DFT results

PBEsol+DMFT predicts that hexagonal Al₃RhTa₂ [P6₃/mmc] has a Sommerfeld constant of 10.290 mJ/(mol K²).
PBEsol+DMFT gives hexagonal CoGaS₇Y₃ [P6₃] a Sommerfeld constant of 36.89 mJ/(mol K²).
r2SCAN gives orthorhombic Ni₅Si₃ [Cmmm] an energy above the convex hull of 57 meV per atom, a cohesive energy E_c of 5.12 eV/atom, an electronic density of states at the Fermi level N(E_F) of 0.40 per eV per atom, a Sommerfeld parameter γ from the bare DOS at E_F of 7.52 mJ/(mol K²) and a ρ of 7.35 g/cc.
PBEsol+DMFT predicts that CdI2-type vanadium ditelluride (VTe2) (biaxial ε_∥ = -3%, (0001) plane) has a Sommerfeld constant of 16.293 mJ/(mol K²).